Simulation summary

crystal; space group; functional; result
BaI3In; Pnma; an estimate of Ce³⁺'s light (r2SCAN+U ΔSCF and a learned potential's force constants, scaled to measurement); est. Ce(III) 5d-to-4f transition energy in emission 3.00 eV
AlIn2O6Sc; R3; HSE06 hybrid DFT; "calculated min. direct gap 4.23 eV; calculated electronic band gap Eg with SOC included 4.23 eV"